Simulation summary

Th2NiC2 [#139]; isotropic Eliashberg theory in PBEsol; isotropic Eliashberg T_c: 0.0 K
ordered Sc1.5Ga0.5N [#194]; isotropic Eliashberg theory in PBEsol; isotropic Eliashberg T_c: 2.4 K
Zr4GaP [#124]; isotropic Eliashberg theory in r2SCAN; isotropic Eliashberg T_c: 0.0 K
HfTaNb2 [#225]; isotropic Eliashberg theory in PBEsol; isotropic Eliashberg T_c: 20.2 K
Ba2CaGe2N2 [#11]; isotropic Eliashberg theory in r2SCAN; isotropic Eliashberg T_c: 0.0 K
GeNbTe [#129], spin-orbit: if heavy; Eliashberg theory (on r2SCAN's linear response, with PBEsol's spin-orbit correction); isotropic Eliashberg T_c: 0.0 K; anisotropic Eliashberg T_c (r2SCAN, with any spin-orbit correction): 0.0 K; EPC constant λ: 0.23; r2SCAN logarithmically averaged phonon energy ħω_log, with the spin-orbit coupling correction if any: 15.7 meV; Sommerfeld coefficient γ (r2SCAN, SOC-corrected where applicable): 4.07 mJ/(mol K²); λ⟨ω²⟩ (r2SCAN, with any SOC correction): 82 meV²
Zr2O [P-3m1]; isotropic Eliashberg theory in r2SCAN; isotropic Eliashberg T_c: 0.2 K